According to r2SCAN, NiAl2S4 (P4122) (at 600 K) has a lattice thermal conductivity along the a axis within a single 100 nm grain of 3.5 W m⁻¹ K⁻¹, a κ$_L$ ∥ b (within one 100 nm grain) of 3.5 W m⁻¹ K⁻¹ and an intragrain lattice thermal conductivity along c for a grain size of 100 nm of 3.7 W m⁻¹ K⁻¹.